According to r2SCAN meta-GGA, Ta2MoPd (P4/mmm) has a theoretical band gap of 0.0 eV.

According to r2SCAN + spin-orbit coupling, Ba2SrMoO6 (I4/m) has a r2SCAN gap with the coupling of 2.64 eV.

At the r2SCAN+rVV10 level, hexagonal ZrB2(10-11)/tetragonal Bi2O2Se(101) shows a shortest distance across of 2.04 Å.

According to r2SCAN + spin-orbit coupling, Ag5VO4F2 (Amm2) (remark: The undoped crystal's own electrons and holes change the coefficient by 10 μV/K or more up to 10¹⁹ per cm³ at 900 K, and the second set's often at heavier doping and lower temperature too. Those values hang on the gap, and on giving electrons and holes the same relaxation time. r2SCAN usually makes a gap too narrow. HSE06 gives these bands a gap of 1.97 eV) has a undoped Seebeck coefficient (600 K) of -234 μV/K and a undoped Seebeck coefficient (900 K) of -216 μV/K.

According to r2SCAN meta-GGA, Ti4Ir7Sn6 (Im-3m) has a field gradient Vzz (Ti) of 9.83 ×10²¹ V/m², a field gradient's asymmetry (Ti) of 0.00, a quadrupole coupling size (Ti) of 58.7 MHz, a highest NQR line (Ti) of 12.6 MHz, a field gradient Vzz (Sn) of -2.60 ×10²¹ V/m² and a field gradient's asymmetry (Sn) of 0.31.

According to r2SCAN meta-GGA, LaYUO6 (P-31c) has an energy above hull of 108 meV/atom, a cohesive energy of 6.99 eV/atom, a density of 6.49 g/cm³ and a formation energy with spin-orbit coupling of -3.630 eV/atom.

According to r2SCAN+rVV10, C12H14Cl2N2 (Pnnm) has an electron mass (along a) of 3.5 m_e, an electron mass (along c) of 4.8 m_e and an electron mass (along b) of 9.6 m_e.

At the r2SCAN + spin-orbit coupling level, electrons as charge carriers in Pd2GeO6 (C2/m) shows a highest power factor over relaxation time (with a coefficient of at least 100 microvolt per K, 300 K) of 6.2 ×10¹⁰ W/(m K² s).